First-principles data

Ni4PtGa3 [Pmma] / DFT (r2SCAN) / nearest-neighbour bond length d(Ni–Ga): 2.43 Å / nearest-neighbour bond length d(Ni–Pt): 2.59 Å
MgPdF6 [P-31c] / DFT (r2SCAN) / specific heat cv at 298 K: 0.649 J/(g K)
MnSn2 [I4/mcm] / optB88-vdW / heat of formation: 0.04 eV per atom; vs experiment: formation enthalpy = -27.4 kJ/mol (tetragonal, 298 K)
Sc2PdZn [P4/mmm] / DFT (r2SCAN) / G: 44.7 GPa / Young's modulus E: 117 GPa / Poisson coefficient: 0.31 / crystallographic density Dx: 5.99 g/cc / inverse volume compressibility: 101 GPa / universal anisotropy index (5G_V/GR + KV/KR − 6): 0.49
Na2MgCd3Al2Te8 [P-4] / Meep, on r²SCAN with the gap of HSE06 (remark: a lower bound) / extinction ratio of the wire-grid polariser at a wavelength of 248 nm: 66.1 dB
CBrN [Pmmn], -1.6% isotropic strain within the (010) plane / HSE06+BSE / EB of the lowest-lying direct exciton: 2.427 eV / lowest optically allowed excitonic transition energy: 4.221 eV / BSE refractive index at 589 nm: 1.801
Mg4IrPd2 [R-3m], Mössbauer signal from 193Ir nuclei / DFT (r2SCAN) / Ir IS vs. Ir metal: -0.09 mm/s
TiZn5 [Immm] / DFT (r2SCAN) / Zn–Zn nearest-neighbor distance: 2.46 Å / nearest-neighbour bond length d(Ti–Zn): 2.78 Å
Ca5Sn4 [Pnma] / DFT (r2SCAN) / magnetization M: 0.03 Bohr magnetons per atom
ZnSiO3 [R3c] / DFT-LDA / electron band mass: 0.34 m0
AlB2N3 [Imm2], +1% biaxial strain in the (010) plane / PBEsol on HSE06 bands + SOC / electron mobility averaged over all directions at 300 K: 686.9 cm²/(V s) / mean electron mobility in the plane of strain at 300 K: 709.1 cm²/(V s) / μe at 300 K (⊥ strained plane): 642.5 cm²/(V s) / Tr(μh)/3 at T = 300 K: 164.1 cm²/(V s) / ⟨μh⟩ in the strained plane (300 K): 234.9 cm²/(V s) / hole mobility μh normal to the plane of strain at 300 K: 22.64 cm²/(V s)
RaPdCl5 [Immm] / r²SCAN+rVV10 shifted to the HSE06 gap / E_onset (direct absorption, α = 10/μm): 1.59 eV / η_max of an ideal 0.5 μm thick solar cell (direct transitions only): 26.6 %
Hf2Ru3Ga2 [C2/m] / DFT (r2SCAN) / N(EF): 0.53 per eV per atom
Cu2HgSiS4(010) (Pmn21) on a CsH(100) (Fm-3m) substrate / r²SCAN+rVV10 with HSE06 band edges / band offset VBM(Cu2HgSiS4) − VBM(CsH): -1.03 eV / band offset CBM(Cu2HgSiS4) − CBM(CsH): -2.61 eV
1L-HfS3/1L-HfSeS / HSE06 with r²SCAN's spin-orbit shift / theoretical band gap of HfSeS: 1.41 eV / theoretical band gap of HfS3: 1.94 eV
MgGeAs2(101) (I-42d) covered by LaSe(100) (Fm-3m), lattice match 3 / r²SCAN+rVV10 (remark: this method failed a lab check: work of separation) / work of separation (WoS): 1.05 J/m2
CaLaPd4 [F-43m] / DFT (r2SCAN) / G: 35.9 GPa / Young's modulus E: 96.9 GPa / Poisson coefficient: 0.35 / crystallographic density Dx: 8.61 g/cc / inverse volume compressibility: 109 GPa / universal anisotropy index (5G_V/GR + KV/KR − 6): 0.58
KDy(SO4)2·H2O [P21/c] / DFT (r2SCAN) / G: 21.3 GPa / Young's modulus E: 54.5 GPa / Poisson coefficient: 0.28 / crystallographic density Dx: 3.67 g/cc / inverse volume compressibility: 37.5 GPa / universal anisotropy index (5G_V/GR + KV/KR − 6): 1.6
MgAl2C2(0001) (P-3m1) covered by W(111) (Im-3m) / r²SCAN+rVV10 (remark: this method failed a lab check: work of separation) / work of separation (WoS): 2.69 J/m2
La2HfSe5 [Pnma] / DFT (r2SCAN) / energy above hull (E_hull): 0.0 meV/atom / E_coh per atom: 5.41 eV per atom / crystallographic density Dx: 7.06 g/cc / DFT+SOC formation energy: -2.053 eV per atom
Ba2SbSnP [P21/m] / DFT (r2SCAN) / heat of formation: -0.99 eV per atom
Y3PdNiCuAl3 [P3], V_Y⁰ center, supercell size: 27 atoms, reference: pure elements / PET-OMat-S (machine-learned potential) / formation energy: 3.12 eV
Tl2Cu7Mg16Al7Se32 [Amm2] / r²SCANh / crystallographic density Dx: 4.18 g/cc
C6H16Cl2N2Pd [Cc] / r²SCAN+rVV10 shifted to the HSE06 gap / static refractive index n(0): 1.72 / clamped-ion dielectric permittivity ε(∞): 2.97 / refractive index at 589 nm: 1.75 / zero-frequency electronic birefringence Δn(0): 0.067 / birefringence at 589 nm: 0.078 / Abbe coefficient: 31